Simulation summary

When NiIr2O6 (P42/mnm) is calculated with r²SCAN+U, the Ni 3d orbital occupancy per atom is 8.1, the centroid of the occupied Ni 3d PDOS (EF = 0) is -3.30 eV, the Ir 5d orbital occupancy per atom is 6.4, the centroid of the occupied Ir 5d PDOS (EF = 0) is -4.17 eV, the O 2p orbital occupancy per atom is 4.9 and the centroid of the occupied O 2p PDOS (EF = 0) is -4.56 eV. When Y3MgIn (Cmcm, #63) is calculated with DFT-r2SCAN, the Y 4d orbital occupancy per atom is 2.2, the centroid of the occupied Y 4d PDOS (EF = 0) is -1.30 eV, the In 5s orbital occupancy per atom is 1.2, the centroid of the occupied In 5s PDOS (EF = 0) is -5.76 eV, the In 5p orbital occupancy per atom is 2.8 and the centroid of the occupied In 5p PDOS (EF = 0) is -1.85 eV. When C5H5CdCl3N4 (P2_1/c, #14) is calculated with r²SCAN+rVV10, the Cd 4d orbital occupancy per atom is 10, the barycentre of the filled part of the Cd 4d band referenced to the valence band edge Ev is -6.33 eV, the C 2p orbital occupancy per atom is 2.5, the barycentre of the filled part of the C 2p band referenced to the valence band edge Ev is -5.12 eV, the N 2p orbital occupancy per atom is 3.3 and the barycentre of the filled part of the N 2p band referenced to the valence band edge Ev is -4.87 eV. When Fr2PbBi2 (C2/m, #12) is calculated with r²SCAN+rVV10, the Bi 6p orbital occupancy per atom is 3.7 and the centroid of the occupied Bi 6p PDOS (EF = 0) is -1.86 eV. We ran DFT-r2SCAN on La2Au4Al3Si (P-4m2, #115) and found that its Al 3p orbital occupancy per atom is 2.3, its centroid of the occupied Al 3p PDOS (EF = 0) is -3.06 eV, its Si 3p orbital occupancy per atom is 2.9 and its centroid of the occupied Si 3p PDOS (EF = 0) is -3.73 eV. When SrBiCoRuO6 (Pc, #7) is calculated with r²SCAN+U, the Bi 6s orbital occupancy per atom is 1.8, the barycentre of the filled part of the Bi 6s band referenced to the valence band edge Ev is -8.75 eV, the Bi 6p orbital occupancy per atom is 1.3, the barycentre of the filled part of the Bi 6p band referenced to the valence band edge Ev is -4.09 eV, the Co 3d orbital occupancy per atom is 7.1 and the barycentre of the filled part of the Co 3d band referenced to the valence band edge Ev is -3.04 eV. We ran r²SCAN+rVV10 on Rb6RaI8 (Fm-3m, #225) and found that its Rb 4p orbital occupancy per atom is 6.0, its barycentre of the filled part of the Rb 4p band referenced to the valence band edge Ev is -9.37 eV, its I 5p orbital occupancy per atom is 5.8 and its barycentre of the filled part of the I 5p band referenced to the valence band edge Ev is -0.45 eV. When Ca3Rh4Sb4 (Immm, #71) is calculated with DFT-r2SCAN, the Rh 4d orbital occupancy per atom is 8.6, the centroid of the occupied Rh 4d PDOS (EF = 0) is -2.19 eV, the Sb 5s orbital occupancy per atom is 1.6, the centroid of the occupied Sb 5s PDOS (EF = 0) is -9.93 eV, the Sb 5p orbital occupancy per atom is 3.8 and the centroid of the occupied Sb 5p PDOS (EF = 0) is -3.34 eV. When La4RuCu (C2/c, #15) is calculated with DFT-r2SCAN, the La 5d orbital occupancy per atom is 2.3, the centroid of the occupied La 5d PDOS (EF = 0) is -1.47 eV, the La 4f orbital occupancy per atom is 0.2, the centroid of the occupied La 4f PDOS (EF = 0) is -1.37 eV, the Ru 4d orbital occupancy per atom is 7.3 and the centroid of the occupied Ru 4d PDOS (EF = 0) is -2.14 eV. When La2TiAu3Al4 (P-4m2, #115) is calculated with DFT-r2SCAN, the Au 5d orbital occupancy per atom is 9.5, the centroid of the occupied Au 5d PDOS (EF = 0) is -5.35 eV, the Al 3p orbital occupancy per atom is 2.4 and the centroid of the occupied Al 3p PDOS (EF = 0) is -2.59 eV. When SrZn2O3 (Immm, #71) is calculated with DFT-r2SCAN, the Zn 3d orbital occupancy per atom is 9.9, the barycentre of the filled part of the Zn 3d band referenced to the valence band edge Ev is -5.18 eV, the O 2p orbital occupancy per atom is 5.4 and the barycentre of the filled part of the O 2p band referenced to the valence band edge Ev is -2.82 eV. When NiSe2O5 (Pbcn) is calculated with r²SCAN+U, the Ni 3d orbital occupancy per atom is 8.2, the barycentre of the filled part of the Ni 3d band referenced to the valence band edge Ev is -2.73 eV, the Se 4p orbital occupancy per atom is 2.0, the barycentre of the filled part of the Se 4p band referenced to the valence band edge Ev is -5.20 eV, the O 2p orbital occupancy per atom is 4.8 and the barycentre of the filled part of the O 2p band referenced to the valence band edge Ev is -3.22 eV.